SrNiPtSi2 [I-4m2] by DFT-r2SCAN -> width of the energy range where the principal components of Re ε differ in sign 0.00 eV, interband ε2 averaged over 800–2500 nm 26
Ba2Zn6Ge3 [P-62m] by PBEsol with the coupling to phonons -> γ 10.36 mJ/(mol K²)
Co2FeSi [P4/mmm] by PBEsol+DMFT -> largest paramagnetic-state d-shell local moment at long times 2.429 μB, instantaneous d-shell moment (maximum over sites) 2.693 μB
HfZn4 [Imma] by DFT-r2SCAN -> G-modulus 47 GPa, E-modulus 123 GPa
NiIr3Si2 [P-4m2] by G0W0 from r2SCAN -> excited-electron lifetime at 2 eV from one-shot GW 8.6 fs, G0W0 electron inelastic mean free path at 2 eV 5.7 nm, G0W0 electron inelastic mean free path at 5 eV 2.2 nm, inelastic lifetime τ of 2 eV holes in the G0W0 approximation 3.2 fs, G0W0 hole inelastic mean free path at 2 eV 0.7 nm
ordered PbSe0.4Te0.6 (100) [Immm], 8.9 Å thick film by DFT-r2SCAN (remark: doubtful: the cells may differ in a second way, such as a distortion that only some of them made, so their differences needn't come from the stated change) -> surface energy σ 0.3 J m-2
NaLiPaS3 [P21/m] by DFT-r2SCAN -> highest spin moment in any atom-centred sphere 0.89 μB
marcasite RuP2, electrons as charge carriers by HSE06 + spin-orbit coupling -> Seebeck coefficient at 600 K and a carrier concentration of 1e+18 cm⁻³ -596 uV/K, Seebeck coefficient at 600 K and a carrier concentration of 1e+19 cm⁻³ -399 uV/K, Seebeck coefficient at 600 K and a carrier concentration of 1e+20 cm⁻³ -209 uV/K, Seebeck coefficient at 600 K and a carrier concentration of 1e+21 cm⁻³ -70 uV/K
Zn4In2O7 [P63/mmc] by DFT-r2SCAN -> Zn–O nearest-neighbor distance 1.95 Å, In–O nearest-neighbor distance 1.96 Å
chalcopyrite Ga0.5Al0.5As (102) [I-42d], top layer GaAlAs2, then GaAlAs2, from the bulk band edges by DFT-HSE06 -> surface EA 3.5 eV
CdAl4P4Se [R3m], 600 K by DFT-r2SCAN -> cubic anharmonicity of the forces at classical thermal amplitudes as a percentage of the harmonic term 23, percentage share of four-phonon interactions in the scattering of heat-conducting phonons 24, coherences' conductivity κC as a percentage of total lattice thermal conductivity 3
Ag5AtF4 [C2/m] by DFT-r2SCAN -> ε2^inter(3 eV) 5.6, ε2^inter(5 eV) 4.2
Sr2ZnSi2O7 [P-421m], Li on Zn's site by r2SCAN with HSE06 band edges (remark: further charges may be stable) -> full width at half maximum of the emission band at 300 K for electron capture at charge 0 0.84 eV
Ba2LaRuO6 [P-1], -0.5% equibiaxial strain in (100) by DFT-r2SCAN (remark: not the ground state) -> lowest ω_opt(Γ) (< 0 if imaginary) 27.41 cm⁻¹
amorphous Si0.7Sc0.3O1.85 on top of Si by dielectric-dependent PBE0 (remark: a learned potential made the glass; this method failed its lab check) -> calculated dielectric film band gap (Eg) 8.255 eV
MoPd7 [I4/mmm] by DFT-r2SCAN -> mean Bader charge on molybdenum atoms 1.10 e, mean Bader charge on palladium atoms -0.16 e
Li2TaNbO6 [R3], Li vacancy by r2SCAN, against HSE06's band edges -> donor level below the CBM 4.16 eV, acceptor CTL w.r.t. VBM 0.94 eV, depth ΔE of the deepest defect level from the closer of Ec and Ev 0.94 eV
PbIn2PaBr8 [P2/m] by r2SCAN+rVV10 shifted to the HSE06 gap -> long-wavelength index of refraction 1.97, ε∞ 3.87, real part of the complex refractive index at 589 nm 2.03, birefringence in the long-wavelength limit 0.125, birefringence (λ = 589 nm) 0.144, constringence 20
ilmenite MgTiO3 by PBE+D3 -> elastic stiffness constant C33 265 GPa, elastic stiffness constant C44 80.5 GPa, elastic stiffness constant C66 92.6 GPa
Zr2FePtBi2 [I-42d] by DFT-r2SCAN -> max. longitudinal piezo coefficient e 1.14 C m⁻², maximum longitudinal piezoelectric coefficient d33* 11.9 pC/N, maximum shear piezoelectric charge constant 32.6 pC/N, magnitude of the piezoelectric charge constant under hydrostatic pressure 0.0 pC/N, longitudinal piezoelectric g constant maximised over direction 38.8 mV m/N, highest thickness coupling coefficient k_t² 2.2 %
Hf5Co [P4/mmm] by DFT-PBEsol (remark: without LO-TO splitting) -> highest optical phonon frequency at Γ 163 cm⁻¹
ordered RhSn0.5Ge0.5 [Pmmn] by DFT-r2SCAN -> width of the energy range where the principal components of Re ε differ in sign 0.00 eV, interband ε2 averaged over 800–2500 nm 20
marcasite-type RuAs2 [Pnnm], at 600 K by DFT-r2SCAN -> lattice thermal conductivity κL of an individual 100 nm crystallite along the a axis 11 W m⁻¹ K⁻¹, lattice thermal conductivity along the b axis within a single 100 nm grain 12 W m⁻¹ K⁻¹, c-axis κph within one 100 nm crystallite 13 W m⁻¹ K⁻¹
SrCrF4 [I4/mcm] by r2SCAN+U -> one-dimensional rms displacement of Sr atoms at 0 K 0.040 Å, one-dimensional rms displacement of Cr atoms at 0 K 0.047 Å, one-dimensional rms displacement of F atoms at 0 K 0.067 Å